* Ga₄Mg₂Ca₃ [C2/m]: r2SCAN meta-GGA E_above_hull 40 meV atom⁻¹, E_coh 2.76 eV per atom, N(E_F) 0.39 per eV per atom, bare electronic specific heat coefficient γ 8.19 mJ/(mol K²), ρ 3.44 g cm⁻³
* ZrCe₂K₃S₆ [C2/m]: r2SCAN+rVV10 E_above_hull 41 meV atom⁻¹, E_coh 4.97 eV per atom, N(E_F) 0.29 per eV per atom, bare electronic specific heat coefficient γ 8.3 mJ/(mol K²), ρ 3.61 g cm⁻³
* wurtzite-derived Mg₂PN₃: DFT (PBEsol) linear CTE α_avg (300 K) 4.894 10⁻⁶/K, mode-averaged Grüneisen parameter at room temperature 0.920, molar heat capacity at constant pressure and 300 K 96.36 J/(mol K), entropy at 298.15 K 74.46 J/(mol K)
* MoVN [P4/nmm], on the lattice of NbMoN: PBEsol+DMFT coefficient of the T-linear term in the electronic heat capacity 8.082 mJ/(mol K²)
* CaBiO₅P [P1̄]: r2SCAN meta-GGA vibrational contribution to the entropy at 50 K 15.2 J/(mol K), vibrational contribution to the entropy at 100 K 48.8 J/(mol K), vibrational contribution to the entropy at 200 K 112.0 J/(mol K), vibrational contribution to the entropy at 298 K 164.0 J/(mol K), vibrational contribution to the entropy at 600 K 277.6 J/(mol K), vibrational contribution to the entropy at 1000 K 372.8 J/(mol K)
* Th2Cu [I4/mcm]: r2SCAN meta-GGA E_above_hull 11 meV atom⁻¹, E_coh 5.34 eV per atom, N(E_F) 1.10 per eV per atom, bare electronic specific heat coefficient γ 7.80 mJ/(mol K²), ρ 11.47 g cm⁻³, energy of formation including the spin-orbit interaction -0.092 eV per atom
* Sn₂Ga₂Sc₅ [Cmce]: r2SCAN meta-GGA E_above_hull 38 meV atom⁻¹, E_coh 4.27 eV per atom, N(E_F) 0.50 per eV per atom, bare electronic specific heat coefficient γ 10.71 mJ/(mol K²), ρ 5.01 g cm⁻³, energy of formation including the spin-orbit interaction -0.683 eV per atom
* Ag₂S [P2₁2₁2₁]: r2SCAN meta-GGA E_above_hull 21 meV atom⁻¹, E_coh 3.00 eV per atom, N(E_F) 0.017 per eV per atom, bare electronic specific heat coefficient γ 0.12 mJ/(mol K²), ρ 7.50 g cm⁻³ [lab value: Ag2S (P21/c): cohesive energy = 3.03 eV per atom (heats of formation), density = 7.3 g/cm³ (293 to 298 K)]
* GaNb₂C [R3m]: PBEsol+DMFT coefficient of the T-linear term in the electronic heat capacity 4.424 mJ/(mol K²)
* Pb₂Ti₆O [P3̄m1]: r2SCAN meta-GGA E_above_hull 0.0 meV atom⁻¹, E_coh 4.83 eV per atom, N(E_F) 0.77 per eV per atom, bare electronic specific heat coefficient γ 16.29 mJ/(mol K²), ρ 7.97 g cm⁻³, energy of formation including the spin-orbit interaction -0.768 eV per atom
* VScAs [Pnma]: r2SCAN meta-GGA E_above_hull 75 meV atom⁻¹, E_coh 4.84 eV per atom, N(E_F) 0.52 per eV per atom, bare electronic specific heat coefficient γ 3.69 mJ/(mol K²), ρ 5.70 g cm⁻³
* Ti₃Zr₄ [P6₃/m]: r2SCAN meta-GGA E_above_hull 53 meV atom⁻¹, E_coh 5.21 eV per atom, N(E_F) 0.99 per eV per atom, bare electronic specific heat coefficient γ 16.31 mJ/(mol K²), ρ 5.79 g cm⁻³